formula & space group & case & functional & remark & result & expt. \\
\hline
Ni2MnO6 & P-31m & - & r2SCAN+rVV10 & - & bulk modulus 81 GPa & - \\
TiRhCoAl & P4mm & - & MACE-MPA-0 (machine-learned potential) & - & shear modulus (Hill average) 76.78 GPa; Young's modulus (Hill average) 203.0 GPa; elastic constant C11 256.7 GPa; elastic constant C12 170.8 GPa; elastic constant C13 143.3 GPa; elastic constant C33 281.1 GPa & - \\
CsCuTe & P63/mmc & - & DD-r2SCANH with spin-orbit coupling & - & theoretical band gap 1.6 eV & - \\
hexagonal trilithium phosphide & - & +2% (11-20) biaxial strain & DFT (PBEsol) & doubtful & lattice constant a 4.255 Å; lattice constant c 7.651 Å; mean distance to the nearest neighbour 2.485 Å; shortest distance from Li to its first shell of neighbours 2.432 Å; longest distance from Li to its first shell of neighbours 2.806 Å & unstrained Li3P (Na3As type, P63/mmc): a = 4.26, c = 7.58 Å \\